Q: What does r2SCAN+rVV10 give for monoclinic Hg3Se2Br2 (#12)?
A: The mean Bader basin volume (Hg) is 24.3 Å³, the mean Bader basin volume (Se) is 30.0 Å³ and the mean Bader basin volume (Br) is 34.6 Å³.

Q: What does r2SCAN+D3(BJ)-ATM give for trigonal TiNb3S4Se4 (#156) (at a pressure of 6 GPa)?
A: The density of states within about 0.4 eV of the Fermi level is 0.368 states/eV per atom, the spin polarisation near the Fermi level is -30.43 % and the largest spin moment on one atom is 0.503 μB.

Task: estimate the r²SCAN result for tetragonal Sc5Ni2Si (#140).
Answer: electrons outside the atoms per formula unit 0.19

Q: What does r²SCAN give for monoclinic Y8C5 (#12)?
A: The elastic constant (C46) is 1.9 GPa.

Q: What does r2SCAN+SOC give for cubic TiRuRhGa (#216) (remark: The undoped crystal's own electrons and holes change the coefficient by 10 μV/K or more up to 10²⁰ per cm³ at 300 K, up to 10²⁰ at 600 K and up to 10²⁰ at 900 K, and the second set's often at heavier doping and lower temperature too. Those values, of which some even have their sign reversed, hang on the overlap, and on giving electrons and holes the same relaxation time. HSE06 gives these bands a gap of 0.09 eV)?
A: The undoped Seebeck coefficient (300 K) is -39 μV/K, the undoped Seebeck coefficient (600 K) is -25 μV/K and the undoped Seebeck coefficient (900 K) is -9 μV/K.

Q: What does PBEsol+DMFT at 600 K with a fixed double counting, paramagnetic give for Co3Ru (P-6m2)?
A: The paramagnet's gap by DMFT is 0.0 eV, the mass enhancement by DMFT is 1.90, the electronic heat capacity coefficient γ by DMFT, per formula unit is 49.6 mJ/(mol K²), the largest instantaneous local moment along one axis by DMFT is 1.63 μB and the lasting local moment by DMFT is 0.80 μB.

Q: What does r2SCAN+rVV10 with HSE06 band edges give for HfS2(0001) (P-3m1) with a BaGeF6(11-20) (R-3m) overlayer?
A: The valence offset (film less substrate) is -3.86 eV and the conduction offset (film less substrate) is 2.84 eV.

Q: What does r²SCAN give for Zn2In2F7 (C2/m) (remark: has imaginary modes)?
A: The most imaginary phonon frequency is -194 cm-1.